Compound & Symmetry & Method & Remark & Result \\
\hline
MoPt2Ni & P4/mmm & DFT (PBEsol) & - & conventional cell volume 55.90 Å³; number of atoms in the cell 4; volume per atom 13.98 Å³ \\
tetragonal Co16OsPt15 & P4/mmm & r2SCAN meta-GGA & - & unit cell volume (32 atoms) 426.9 Å³; volume per atom 13.34 Å³ \\
orthorhombic Cu2InSn & Pmc2_1 & r2SCAN meta-GGA & - & unit-cell volume 142.2 Å³; number of formula units Z 2 \\
tetragonal Al4Co5Fe & P4/mmm & r2SCAN meta-GGA & - & volume of the unit cell (10 atoms) 113.8 Å³ \\
hexagonal CoS3Ti2 & P6_322 & PET-OMat-S (machine-learned potential) & not the ground state & cell volume V (Z = 2) 177.8 Å³ \\
cubic InNiSb & F-43m & rev-vdW-DF2 & - & cell volume 245.0 Å³; number of atoms in the cell 12 \\
SnC & Fm-3m & r2SCAN meta-GGA & - & volume of the conventional unit cell 107.0 Å³; number of formula units Z 4; volume per atom 13.37 Å³ \\
tetragonal lanthanum arsenate & I4_1/amd & r2SCAN meta-GGA & - & volume of the conventional unit cell (24 atoms) 359.6 Å³; volume per atom 14.98 Å³ \\
rhombohedral H6ZnZr & R-3m & PET-MAD-S 1.6 (machine-learned potential) & - & cell volume (hexagonal axes) 161.1 Å³; number of atoms in the cell 24; volume per atom 6.714 Å³ \\
cubic BaFe4P12 & Im-3 & r2SCAN meta-GGA & - & volume of the conventional unit cell 489.9 Å³; number of formula units Z 2 \\
tetragonal IrMgO4 & I4_1md & r2SCAN meta-GGA & - & volume of the unit cell 258.5 Å³; number of formula units Z 4 \\
monoclinic GaInSe2 & Cm & PET-OMAD-S+D3(BJ) (machine-learned potential) & doubtful: it relaxed to a cell whose proportions differ from the given one's by over 8% & unit cell volume 177.6 Å³; number of formula units Z 2; volume per atom 22.20 Å³ \\
vacancy-ordered double perovskite cesium tellurium bromide & Fm-3m & PBEsol+D3(BJ)-ATM+SOC & - & volume of the unit cell 1194 Å³; number of atoms in the cell 36; volume per atom 33.16 Å³ \\
hexagonal Mg7Sn & P-6m2 & r2SCAN meta-GGA & - & cell volume V (8 atoms) 180.3 Å³ \\
monoclinic HgSSeZn & Cc & DFT (PBEsol) & - & conventional cell volume 377.5 Å³; number of formula units Z 4 \\
orthorhombic Co2Hf4IrNi & Pmm2 & DFT (PBEsol) & - & unit-cell volume (16 atoms) 255.1 Å³; volume per atom 15.95 Å³ \\
LaAuZnBi2 & P3m1 & HSE06 hybrid DFT & - & conventional cell volume 149.6 Å³; number of formula units Z 1 \\
monoclinic BGa2N2Sb & Cm & r2SCAN meta-GGA & - & unit cell volume (Z = 2) 182.6 Å³ \\
tetragonal titanium orthosilicate & I4_1md & MACE-MPA-0+D3(BJ) (machine-learned potential) & - & cell volume V (24 atoms) 219.6 Å³ \\
monoclinic Co2TaV & P2_1/m & DFT (PBEsol) & - & cell volume 102.0 Å³; number of atoms in the cell 8 \\
BiSbS2Te & Cm & PBE+D3(BJ) & - & volume of the unit cell (10 atoms) 271.2 Å³ \\
LuCuO3 & Cmc21 & r2SCAN+U & - & unit cell volume 709.2 Å³; number of atoms in the cell 60 \\
ZnAlGaSe4 & Imma & DFT-LDA & - & unit-cell volume (28 atoms) 578.4 Å³; volume per atom 20.66 Å³ \\
cubic cobalt & Fm-3m & DFT (PBE) & - & volume of the unit cell (4 atoms) 43.35 Å³ \\